{"compound": "fluorite-type PtSn₂", "system": "Pt 4f7/2 level", "method": "HSE", "binding energy with respect to EF [eV]": 71.05}
{"compound": "Zr6N", "space_group": "P-31m", "system": "-0.5% uniaxial strain along [11-20]", "method": "r²SCAN", "volume per atom [A^3/atom]": 20.7}